Simulation summary

At the r²SCAN level, tetragonal ordered BeTe<sub>0.5</sub>Se<sub>0.5</sub> in I-42d shows a unit cell volume of 316.6 Å³ and a number of atoms in the cell of 16.

According to GGA-PBEsol, cubic double perovskite barium iron molybdate has a unit cell volume of 520.3 Å³ and a number of atoms in the cell of 40.

At the r²SCAN+U level, Cs2UBr6Cl in #148 shows a unit cell volume (hexagonal axes) of 1213 Å³ and a number of atoms in the cell of 30.

At the HSE06 level, CsRbGeF6 in F-43m shows a unit cell volume (Z = 4) of 713.9 Å³ and a volume per atom of 19.83 Å³.